According to SevenNet-0 (machine-learned potential), NaIF6 (R-3) (remark: doubtful: it relaxed to a cell whose proportions differ from the given one's by over 8%) has a lowest Γ-point phonon frequency excluding acoustic modes (imaginary reported as negative) of -184.3 1/cm.

At the PBEsol level, AuCu3Hg4 (P4/mmm) shows a lowest Γ-point phonon frequency excluding acoustic modes (imaginary reported as negative) of 24.46 1/cm.

At the SevenNet-0 (machine-learned potential) level, LaPtAl2 (Cmcm) shows a lowest Γ-point phonon frequency excluding acoustic modes (imaginary reported as negative) of 50.48 1/cm.

At the PET-OMat-S (machine-learned potential) level, VMnFeGa (F-43m) shows a lowest Γ-point phonon frequency excluding acoustic modes (imaginary reported as negative) of 203.6 1/cm.

At the PET-OMat-S (machine-learned potential) level, SrMgCu2Zn2 (P-3m1) shows a lowest Γ-point phonon frequency excluding acoustic modes (imaginary reported as negative) of 80.35 1/cm.

At the PBEsol level, AlBN2 (Pmn2_1) shows a lowest Γ-point phonon frequency excluding acoustic modes (imaginary reported as negative) of 278.8 1/cm, a lattice thermal conductivity at 300 K, averaged over x, y and z of 74.16 W/m-K and an average κL at 300 K (isotopically pure) of 75.82 W/m-K.

According to EAM (force field), Ti3Co2Cu (P4/mmm) has a lowest Γ-point phonon frequency excluding acoustic modes (imaginary reported as negative) of 127.9 1/cm.

At the LDA level, InSbSSe2 (P3m1) (+4.5% [11-20]/[1-100] shear strain) shows a lowest Γ-point phonon frequency excluding acoustic modes (imaginary reported as negative) of 37.59 1/cm.

According to MACE-MPA-0 (machine-learned potential), ScTiNi4Al2 (P4/mmm) has a lowest Γ-point phonon frequency excluding acoustic modes (imaginary reported as negative) of 87.58 1/cm.

According to PBEsol, Ta6O (C2/m) ((001) in-plane biaxial strain of +1.2%) has a lowest Γ-point phonon frequency excluding acoustic modes (imaginary reported as negative) of 97.30 1/cm.

According to AM05, Cu2Si (P-62m) has a lowest Γ-point phonon frequency excluding acoustic modes (imaginary reported as negative) of 106.7 1/cm.

According to SevenNet-l3i5 (machine-learned potential), Pb2CrO4 (I4/mmm) has a lowest Γ-point phonon frequency excluding acoustic modes (imaginary reported as negative) of -102.3 1/cm.

At the PBEsol level, Ti2V2Ir (I4/mmm) shows a lowest Γ-point phonon frequency excluding acoustic modes (imaginary reported as negative) of 128.9 1/cm.

According to HSE06, BaAu2Sn2 (P2_1/m) has a lowest Γ-point phonon frequency excluding acoustic modes (imaginary reported as negative) of 26.70 1/cm.

In experiments on Mg2SiO4 (forsterite, Pnma), the thermal conductivity is 3 W/(m K) (ceramic, approximate typical value). At the r²SCAN level, spinel Mg2SiO4 shows a lowest Γ-point phonon frequency excluding acoustic modes (imaginary reported as negative) of 213.2 1/cm, a lattice thermal conductivity at 300 K, averaged over x, y and z of 35.31 W/m-K and an average κL at 300 K (isotopically pure) of 36.53 W/m-K.

According to PET-OMat-S+D3(BJ) (machine-learned potential), ScInY2N4 (C2/m) has a lowest Γ-point phonon frequency excluding acoustic modes (imaginary reported as negative) of 113.6 1/cm.

According to HSE06, CaCuO2 (P4/mmm) (+1% biaxial strain in the (100) plane) has a lowest Γ-point phonon frequency excluding acoustic modes (imaginary reported as negative) of 147.6 1/cm.

At the PBEsol0 level, CrSbF6 (R-3) (cell parameters taken from MoSbF6) (remark: doubtful: it relaxed to a cell whose proportions differ from the given one's by over 8%) shows a lowest Γ-point phonon frequency excluding acoustic modes (imaginary reported as negative) of 50.03 1/cm.

At the HSE06+D3(BJ) level, 1T-PtSe2 (P-3m1) (+1.5% shear strain between [11-20] and [0001]) (remark: doubtful: it relaxed to a cell whose proportions differ from the given one's by over 8%) shows a lowest Γ-point phonon frequency excluding acoustic modes (imaginary reported as negative) of 187.6 1/cm.

At the r²SCAN level, CsKWO2F4 (Cm) (+1.5% biaxial strain in the (001) plane) shows a lowest Γ-point phonon frequency excluding acoustic modes (imaginary reported as negative) of 47.47 1/cm, a direction-averaged optical dielectric constant of 2.403 and a directionally averaged long-wavelength refractive index of 1.550.

At the PBEsol level, Zr8Co2NiPt (P422) shows a lowest Γ-point phonon frequency excluding acoustic modes (imaginary reported as negative) of 77.22 1/cm.

At the r²SCAN level, Ga2Te3 (I41md) shows a lowest Γ-point phonon frequency excluding acoustic modes (imaginary reported as negative) of 33.53 1/cm.

At the SevenNet-0 (machine-learned potential) level, Ba2RuInO6 (Fm-3m) (+1.5% (111) biaxial strain, out-of-plane dimension fixed) (remark: not the ground state) shows a lowest Γ-point phonon frequency excluding acoustic modes (imaginary reported as negative) of -55.67 1/cm.

At the GFN1-xTB (tight binding) level, hexagonal diamond Sn (P6_3/mmc) ((0001) in-plane biaxial strain of -0.5%) shows a lowest Γ-point phonon frequency excluding acoustic modes (imaginary reported as negative) of 23.53 1/cm.

According to PET-MAD-S 1.6 (machine-learned potential), Au4In3GaO8 (P-3m1) has a lowest Γ-point phonon frequency excluding acoustic modes (imaginary reported as negative) of 17.53 1/cm.

According to MACE-MPA-0 (machine-learned potential), HfIn3N4 (Pm-3m) ((110) in-plane biaxial strain of +1.6%) has a lowest Γ-point phonon frequency excluding acoustic modes (imaginary reported as negative) of -69.85 1/cm.

At the PBEsol level, BaFe2PAs (I4mm) (-1.5% strain applied along the [100] axis) shows a lowest Γ-point phonon frequency excluding acoustic modes (imaginary reported as negative) of 100.9 1/cm.

According to LDA, delta-Pd2Al3 has a lowest Γ-point phonon frequency excluding acoustic modes (imaginary reported as negative) of 149.2 1/cm.

According to PET-MAD-S 1.6 (machine-learned potential), Hf2LiGa (Fm-3m) has a lowest Γ-point phonon frequency excluding acoustic modes (imaginary reported as negative) of 129.7 1/cm.

According to HSE06, Zr2RuPd (Fm-3m) has a lowest Γ-point phonon frequency excluding acoustic modes (imaginary reported as negative) of 98.77 1/cm.

At the PBEsol level, Ca3Cd2 (Immm) shows a lowest Γ-point phonon frequency excluding acoustic modes (imaginary reported as negative) of 51.40 1/cm.

According to MACE-MPA-0 (machine-learned potential), ScZrBi (P4/nmm) has a lowest Γ-point phonon frequency excluding acoustic modes (imaginary reported as negative) of 57.71 1/cm.